First-principles data

compound & method & remark & result \\
\hline
AlInP2 (112) (P-4m2) [zincblende (110)]/AlInAs2 (100) (P-4m2) [zincblende (110)], fit 4 & r2SCAN+rVV10 & not checked against measurements & valence offset (film less substrate) -0.53 eV; conduction offset (film less substrate) 0.14 eV \\
CsPbCl3 (110) (Pm-3m)/Gd2O3 (110) (Ia-3) & r2SCAN+rVV10 with HSE06 band edges & 4f levels left out & valence offset (film less substrate) 1.58 eV \\
Sb2Te3 (0001) (R-3m)/Al2O3 (0001) (R-3c) & r2SCAN+rVV10 with HSE06 band edges & - & valence offset (film less substrate) 2.23 eV; conduction offset (film less substrate) -5.75 eV \\
I-4 ZnAl2Se4(100) on Fm-3m RbBr(100) & r2SCAN+rVV10 with HSE06 band edges & - & valence offset (film less substrate) -0.73 eV; conduction offset (film less substrate) -2.86 eV \\
CuGaSe2 (110) (I-42d)/AlGaAs2 (112) (P-4m2) [zincblende (110)], fit 2 & HSE06 & not checked against measurements & valence offset (film less substrate) -0.06 eV; conduction offset (film less substrate) -0.45 eV \\
Cu2CdSnTe4 (101) (I-42m)/Ba2TiO4 (010) (P21/c) & r2SCAN+rVV10 with HSE06 band edges & - & valence offset (film less substrate) 2.24 eV; conduction offset (film less substrate) -3.02 eV \\
BaHCl (001) (P4/nmm)/ZnTe (100) (F-43m) & r2SCAN+rVV10 with HSE06 band edges & - & valence offset (film less substrate) -1.78 eV; conduction offset (film less substrate) 0.624 eV \\
Sr3GeO (100) (Pnma)/ZrS3 (001) (P21/m) & r2SCAN+rVV10 with HSE06 band edges & - & valence offset (film less substrate) 1.22 eV; conduction offset (film less substrate) -0.09 eV \\
MoTe2 (0001) (P63/mmc)/KPrO2 (0001) (R-3m) & r2SCAN+rVV10 with HSE06 band edges & 4f levels left out & valence offset (film less substrate) -0.25 eV; conduction offset (film less substrate) -4.06 eV \\
YScO3 (001) (Pnma)/HfGeTe4 (010) (Cmc21), fit 2 & r2SCAN+rVV10 with HSE06 band edges & - & valence offset (film less substrate) -2.49 eV; conduction offset (film less substrate) 3.16 eV \\
I-42d AgInS2(101) on I-42d CuGaSe2(101), fit 2 & r2SCAN+rVV10 with HSE06 band edges & - & valence offset (film less substrate) -0.623 eV; conduction offset (film less substrate) -0.533 eV \\
BaNiO3 (10-10) (P63/mmc)/Li2PdO2 (001) (Immm) & r2SCAN+rVV10 with HSE06 band edges & - & valence offset (film less substrate) -1.67 eV; conduction offset (film less substrate) -1.72 eV \\
BiVO4 (010) (C2/c)/Rb2PtCl6 (100) (Fm-3m) & r2SCAN+rVV10 with HSE06 band edges & - & valence offset (film less substrate) -0.80 eV \\
MgGeP2 (001) (I-42d)/CdS (100) (F-43m) & r2SCAN+rVV10 & not checked against measurements & valence offset (film less substrate) 0.35 eV; conduction offset (film less substrate) 0.52 eV \\
P4/nmm BiOF(001) on P63/mmc GaSe(0001) & r2SCAN+rVV10 with HSE06 band edges & - & valence offset (film less substrate) -1.95 eV; conduction offset (film less substrate) 0.458 eV \\
CsAgO (101) (I4/m)/WSe2 (0001) (P63/mmc) & r2SCAN+rVV10 with HSE06 band edges & - & valence offset (film less substrate) 0.483 eV; conduction offset (film less substrate) 1.80 eV \\
InP (100) (F-43m)/MgSiAs2 (001) (I-42d), fit 2 & r2SCAN+rVV10 with HSE06 band edges & not checked against measurements & valence offset (film less substrate) -0.10 eV; conduction offset (film less substrate) -0.48 eV \\
AlInP2 (100) (P-4m2) [zincblende (110)]/AlGaAs2 (100) (P-4m2) [zincblende (110)] & r2SCAN+rVV10 with HSE06 band edges & not checked against measurements & valence offset (film less substrate) -0.43 eV; conduction offset (film less substrate) 0.00 eV \\
InGaSb2 (100) (P-4m2) [zincblende (110)]/GeS (001) (Pnma) & r2SCAN+rVV10 with HSE06 band edges & - & valence offset (film less substrate) 0.65 eV; conduction offset (film less substrate) -0.93 eV \\
SiO2 (10-10) (P3221)/ZrO2 (110) (Fm-3m) & r2SCAN+rVV10 with HSE06 band edges & - & valence offset (film less substrate) -0.0848 eV; conduction offset (film less substrate) 2.78 eV \\
ZnSnP2 (100) (I-42d)/ZnSiAs2 (100) (I-42d), fit 3 & HSE06 & not checked against measurements & valence offset (film less substrate) -0.20 eV; conduction offset (film less substrate) -0.17 eV \\
GaF3 (10-14) (R-3c)/YN (100) (Fm-3m) & r2SCAN+rVV10 with HSE06 band edges & - & valence offset (film less substrate) -6.55 eV; conduction offset (film less substrate) 0.15 eV \\
P-4m2 InGaP2(100) [zincblende (110)] on P-4m2 AlInP2(100) [zincblende (110)] & r2SCAN+rVV10 with dielectric-dependent hybrid r2SCAN band edges & not checked against measurements & valence offset (film less substrate) 0.31 eV; conduction offset (film less substrate) -0.16 eV \\
CdSnAs2 (110) (I-42d)/ZrCoBi (110) (F-43m) & r2SCAN+rVV10 with HSE06 band edges & - & valence offset (film less substrate) -0.05 eV; conduction offset (film less substrate) -1.16 eV \\
Pnma BaCl2(001) on C2/c GdNbO4(010) & r2SCAN+rVV10 with HSE06 band edges & 4f levels left out & valence offset (film less substrate) 0.591 eV; conduction offset (film less substrate) 1.66 eV \\
P3121 GaPO4(10-10) on Pca21 HfO2(210) & r2SCAN+rVV10 with HSE06 band edges & - & valence offset (film less substrate) -3.53 eV; conduction offset (film less substrate) -2.85 eV \\
BaSe (100) (Fm-3m)/AlTaO4 (010) (Pbcn) & r2SCAN+rVV10 with HSE06 band edges & - & valence offset (film less substrate) 1.98 eV; conduction offset (film less substrate) -0.34 eV \\
CuGaO2 (01-12) (R-3m)/ScNiSb (100) (F-43m) & r2SCAN+rVV10 with HSE06 band edges & - & valence offset (film less substrate) -1.89 eV; conduction offset (film less substrate) 0.19 eV \\
Fm-3m Rb2PtCl6(110) on F-43m BN(110) & r2SCAN+rVV10 with HSE06 band edges & - & valence offset (film less substrate) -0.49 eV; conduction offset (film less substrate) -3.27 eV \\
GaAs (110) (F-43m)/Ga2AsP (100) (P-4m2) [zincblende (110)] & r2SCAN+rVV10 with HSE06 band edges & - & valence offset (film less substrate) 0.229 eV; conduction offset (film less substrate) -0.225 eV \\
ZnS (110) (F-43m)/NaI (110) (Fm-3m) & r2SCAN+rVV10 with HSE06 band edges & - & valence offset (film less substrate) 0.498 eV; conduction offset (film less substrate) -0.566 eV \\
MgO (100) (Fm-3m)/LiNbO2 (0001) (P63/mmc) & r2SCAN+rVV10 with HSE06 band edges & - & valence offset (film less substrate) -3.92 eV; conduction offset (film less substrate) 0.410 eV \\